First-principles data

linear response in PBEsol predicts that Al5Si (No. 123) has an electron-phonon coupling parameter λel-ph of 0.74.
linear response in r2SCAN predicts that Nb3Rh (Pm-3n) has an electron-phonon coupling parameter λel-ph of 0.413.